NaRuO3 (space group P21/m); DFT-PBEsol; incompressibility 72 GPa
C1 Ge2 Ir1 Ta3 (space group Fd-3m, no. 227); DFT-PBEsol; mean atomic volume 14.2 Å³ per atom